DFT results

CuLaPS (space group P4/nmm) was studied in PBEsol, where its conventional cell volume (8 atoms) equals 146.9 Å³ and its volume per atom equals 18.37 Å³.

FeAgCl3 (space group R-3) was studied in r²SCAN, where its cell volume (hexagonal axes, 30 atoms) equals 654.9 Å³.

AuBiCl4 (space group Cmmm) was studied in r2SCAN+D3(BJ), where its cell volume (12 atoms) equals 342.1 Å³.

Within OFR2, chalcopyrite GaCuTe2 (space group I-42d) is found to have a unit cell volume (Z = 4) of 426.2 Å³.

Within PET-OMat-S (machine-learned potential), Pt5Ca (space group P6/mmm) is found to have a volume of the conventional unit cell (Z = 1) of 111.4 Å³ and a volume per atom of 18.56 Å³.

Pt3Rh4Se13 (space group P-3) was studied in r2SCAN+rVV10, where its conventional cell volume equals 803.6 Å³ and its number of atoms in the cell equals 40.

HfTl2O3 (space group F-43m) was studied in r²SCAN, where its volume of the unit cell (144 atoms) equals 3260 Å³ and its volume per atom equals 22.64 Å³.

Within PBEsol, Cu5KS4 (space group P-4m2) is found to have a volume of the unit cell (20 atoms) of 334.6 Å³.

La2Cu2GeGa (space group P-6m2) was studied in r²SCAN, where its volume of the unit cell equals 134.4 Å³ and its number of atoms in the cell equals 6.

Within r2SCAN+rVV10, CdMg3Se4 (space group P-43m) is found to have a cell volume V of 212.3 Å³ and a number of atoms in the cell of 8.

ZnCdMg2Se4 (space group I-42m) was studied in vdW-DF2, where its unit-cell volume equals 452.1 Å³ and its number of formula units Z equals 2.

Mg3HgS3Te (space group R3m) was studied in r²SCAN, where its cell volume (hexagonal axes) equals 615.8 Å³ and its number of formula units Z equals 3.

Within GFN1-xTB (tight binding), Pb4TeSe3 (space group Pm-3m) is found to have a volume of the conventional unit cell of 217.5 Å³ and a number of formula units Z of 1.

Pb5MgSe2Te4 (space group P3m1) was studied in GAM, where its cell volume V equals 509.6 Å³ and its number of atoms in the cell equals 12.

Within PBEsol, Al4N2PAs (space group P-42m) is found to have a unit cell volume of 121.3 Å³ and a number of formula units Z of 1.

Ti2NiSi2 (space group P4/mbm) was studied in r²SCAN, where its volume of the unit cell equals 137.3 Å³ and its number of atoms in the cell equals 10.

Na3SI (space group R3m) was studied in PW91, where its unit cell volume (hexagonal axes) equals 454.8 Å³ and its number of formula units Z equals 3.

Within r2SCAN+rVV10, TaNi2TeSe (space group Pnma) is found to have a volume of the unit cell (Z = 4) of 369.8 Å³ and a volume per atom of 18.49 Å³.

Within HSE06, TmZn (space group Pm-3m) is found to have a unit cell volume of 43.84 Å³ and a number of atoms in the cell of 2.

orthorhombic BaSi2 was studied in r²SCAN, where its volume of the conventional unit cell equals 706.6 Å³, its number of formula units Z equals 8 and its volume per atom equals 29.44 Å³.

Al4Ag4Sc3 (space group Immm) was studied in r²SCAN, where its conventional cell volume equals 403.9 Å³ and its number of atoms in the cell equals 22.

InAl3N4 (space group Pm-3m) was studied in SevenNet-0 (machine-learned potential), where its unit cell volume equals 79.44 Å³ and its number of formula units Z equals 1.

HgAl2O4 (space group P-42m) was studied in MS-PBEl, where its cell volume (Z = 1) equals 96.96 Å³ and its volume per atom equals 13.85 Å³.

Within GFN1-xTB (tight binding), AlGaP2 (space group P-4m2) is found to have a cell volume of 175.7 Å³, a number of formula units Z of 2 and a volume per atom of 21.96 Å³.

BaCuCm2O5 (space group P4/mbm) was studied in r²SCAN, where its volume of the conventional unit cell (18 atoms) equals 257.9 Å³.

Within r²SCAN, ZrO2-type SnO2 (space group Pbca) is found to have a unit cell volume of 275.0 Å³ and a number of atoms in the cell of 24.

hexagonal Pd2Ge (space group P-62m) was studied in B3LYP, where its unit cell volume (9 atoms) equals 142.5 Å³ and its volume per atom equals 15.83 Å³.

Hf2NbMoSi4 (space group Pmmm) was studied in PET-OMAD-S (machine-learned potential), where its cell volume equals 127.3 Å³, its number of atoms in the cell equals 8 and its volume per atom equals 15.91 Å³.

Au4Mg2YBa (space group R-3m) was studied in r²SCAN, where its unit cell volume (hexagonal axes) equals 574.8 Å³, its number of formula units Z equals 3 and its volume per atom equals 23.95 Å³.

Within r²SCAN, AlCoTi2 (space group R3m) (remark: doubtful) is found to have a unit cell volume (hexagonal axes, 12 atoms) of 180.3 Å³ and a volume per atom of 15.02 Å³.

Within LDA, GaRu3Ti2 (space group P4/mmm) is found to have a conventional cell volume of 81.81 Å³ and a number of formula units Z of 1.

Within HSE06, PbMg2SiP4 (space group I-4) is found to have a volume of the conventional unit cell of 373.7 Å³ and a number of formula units Z of 2.